According to SG4, TiCu₅Sb (space group P4/mmm) has a density of states N(E) averaged over approximately EF ± 0.2 eV of 0.725 states/eV per atom.
According to r2SCAN+U, TiVO₄ (space group P2₁/c) has a shear elastic modulus of 123 GPa, a tensile modulus of 318 GPa, a Poisson's ratio (μ) of 0.29, a volumetric mass density of 4.45 g/cm³, a bulk modulus of 249 GPa and a universal elastic anisotropy (AU) of 1.2.
According to r2SCAN meta-GGA, Ca₄ZrTa₃N₈ (space group R3̄m) has an absorptive part of the interband relative permittivity at 0.5 eV of 8.7, an absorptive part of the interband relative permittivity at 0.75 eV of 2.7, an absorptive part of the interband relative permittivity at 1 eV of 1.2, an absorptive part of the interband relative permittivity at 1.25 eV of 0.87, an absorptive part of the interband relative permittivity at 1.5 eV of 0.69 and an absorptive part of the interband relative permittivity at 2 eV of 2.5.
At the r2SCAN+rVV10 with HSE06 band edges level, tetragonal Bi₂O₂Se(101) grown on hexagonal TlInS₂(0001) shows a valence-band offset (Bi₂O₂Se minus TlInS₂) of -1.01 eV and a conduction-band offset (Bi₂O₂Se minus TlInS₂) of -0.850 eV.
At the MACE-MPA-0 (machine-learned potential) level, IrNi5CuAu (space group Immm) shows a lowest zone-centre optic mode frequency (negative when imaginary) of 58.91 1/cm.
According to GGA-PBEsol, Hg2Zn4S3Te3 (space group P3m1) has an arithmetic mean of the Voigt and Reuss shear moduli of 18.67 GPa, a polycrystalline Young's modulus (Hill) of 50.29 GPa, an elastic constant C11 of 80.52 GPa, an elastic constant C12 of 41.74 GPa, an elastic constant C13 of 36.48 GPa and an elastic constant C33 of 104.8 GPa.
According to r2SCAN meta-GGA, BaNd₂ZnS₅ (space group I4/mcm) has a ΔEf of -2.1 eV per atom.
At the r2SCAN+SOC level, Ni₃Pd₂Cu (space group C2/m) shows a magnetic polarization J (spin only) of 0.44 T.